formula & symmetry & case & functional & result \\
\hline
AgCdInS3 & Cm & indium antisite on the cadmium site (In_Cd) & r2SCAN+rVV10 with HSE06 band edges & trap level E_t − E_v (+1/0) 1.23 eV; donor ionization energy (+1/0) 0.02 eV \\
Mg3WN4 & Pmn2_1 & niobium incorporated on the tungsten sublattice (Nb_W) & HSE06 hybrid DFT & trap level E_t − E_v (+3/+2) 0.17 eV; trap depth E_c − E_t (+3/+2) 4.66 eV; trap level E_t − E_v (+2/0) 0.53 eV; trap depth E_c − E_t (+2/0) 4.30 eV; acceptor ionization energy (0/−1) 0.67 eV; trap depth E_c − E_t (0/−1) 4.15 eV \\